DFT results

We ran r2SCAN+U on NiLaO₃ [#62] and found that its largest atomic moment is 1.20 μB, its magnetisation is 0.20 T, its size of the spin polarisation at Fermi level is 100 % and its lead of parallel spins over the best other order is 25 meV per magnetic atom.
When CrY₂Te₄ [#227] is calculated with GGA-PBE, the largest atomic moment is 3.61 μB, the magnetisation is 0.19 T, the size of the spin polarisation at Fermi level is 100 % and the lead of parallel spins over the best other order is 42 meV per magnetic atom.
When NbLi₂N₂ [#194] is calculated with r²SCAN (remark: the magnetic order is undecided), the largest atomic moment is 0.31 μB, the magnetisation is 0.00 T, the size of the spin polarisation at Fermi level is 0.0 % and the lead of parallel spins over the best other order is -1 meV per magnetic atom.
When PuSbTe [P4/nmm] is calculated with r2SCAN+rVV10, the largest atomic moment is 4.97 μB, the magnetisation is 0.00 T, the size of the spin polarisation at Fermi level is 0.0 % and the lead of parallel spins over the best other order is -17 meV per magnetic atom.
When RuCrAs [#62] is calculated with GGA-PBE, the largest atomic moment is 2.79 μB, the magnetisation is 0.00 T, the size of the spin polarisation at Fermi level is 0.0 % and the lead of parallel spins over the best other order is -180 meV per magnetic atom.
When copper dinitrate [#2] is calculated with GGA-PBEsol, the largest atomic moment is 0.51 μB and the magnetisation is 0.00 T.
When Ca₃Sb [#176] is calculated with r²SCAN, the largest atomic moment is 0.21 μB, the magnetisation is 0.15 T, the size of the spin polarisation at Fermi level is 64 % and the lead of parallel spins over the best other order is 75 meV per magnetic atom.
When OsRa₂LiO₆ [#225] is calculated with r²SCAN, the largest atomic moment is 0.45 μB, the magnetisation is 0.08 T, the size of the spin polarisation at Fermi level is 92 % and the lead of parallel spins over the best other order is 18 meV per magnetic atom.
When O3-sodium chromium oxide [#166] is calculated with HSE, the largest atomic moment is 2.46 μB, the magnetisation is 0.00 T and the lead of parallel spins over the best other order is -26 meV per magnetic atom.
We ran r2SCAN+rVV10 on VFe₂CuS₄ [#42] and found that its largest atomic moment is 2.84 μB, its magnetisation is 0.00 T and its lead of parallel spins over the best other order is -55 meV per magnetic atom.
We ran r²SCAN on lithium iron arsenide [#129] and found that its largest atomic moment is 2.82 μB, its magnetisation is 0.00 T, its size of the spin polarisation at Fermi level is 0.0 % and its lead of parallel spins over the best other order is -120.8 meV per magnetic atom.
We ran GGA-PBE on PtIrMn₂ [#225] and found that its largest atomic moment is 3.60 μB, its magnetisation is 0.00 T, its size of the spin polarisation at Fermi level is 0.0 % and its lead of parallel spins over the best other order is -57 meV per magnetic atom.